{"formula": "BaY2SnSe6", "sg": "C2/m", "xc": "r2SCAN", "volume [Å³ per atom]": 27}
{"formula": "monoclinic Mo3Ti4", "sg": "#8", "case": "-1% biaxial strain parallel to (010)", "xc": "EAM (force field)", "volume [Å³ per atom]": 16}
{"formula": "AgAuC4S4O12F12", "sg": "C2/c", "xc": "r²SCAN+rVV10", "volume [Å³ per atom]": 13}
{"formula": "orthorhombic InAlMgS4", "sg": "#16", "xc": "PET-OMat-S (machine-learned potential)", "volume [Å³ per atom]": 24}
{"formula": "Be3P2", "sg": "P42/nmc", "xc": "r2SCAN", "volume [Å³ per atom]": 13}
{"formula": "ZnPbHg6Se8", "sg": "Pm", "xc": "PET-OMAD-S (machine-learned potential)", "volume [Å³ per atom]": 29}
{"formula": "tetragonal ordered K0.5Li0.5InBr4", "sg": "#119", "xc": "r²SCAN+rVV10", "volume [Å³ per atom]": 36}
{"formula": "orthorhombic CrLaSi", "sg": "#62", "xc": "r2SCAN", "volume [Å³ per atom]": 22}